First-principles data

TaNbN2 [P-6], (12-30) surface by DFT-r2SCAN -> surface energy σ 3.01 J m-2
BiAlS3 [P21/c], (10-1) surface, ending in S over S and S by r2SCAN+rVV10 -> surface energy σ 0.35 J m-2